Computed values

When Cd3In2O6 [No. 160] is calculated with r²SCAN, the harmonic mean of the directional hole effective masses is 0.630 mₑ.

We ran r²SCAN on GeTiN2O [No. 107] and found that its harmonic mean of the directional hole effective masses is 0.633 mₑ.